First-principles data

- Sr3Cr2Ge3O12 [Ia-3d], at 600 K: r2SCAN+U cutoff frequency for 50% of the phonon heat transport 51 cm-1, cutoff frequency for 90% of the phonon heat transport 148 cm-1
- triclinic CoAgPO₄ [P-1, #2], calculated at 300 K: r2SCAN+U cutoff frequency for 50% of the phonon heat transport 82 cm-1, cutoff frequency for 90% of the phonon heat transport 277 cm-1